Computed values

Crystal  Space group  Method  Unit cell volume (160 atoms) [Å³]
Al₅Sc₃O₁₂  Ia-3d, No. 230  LDA  1538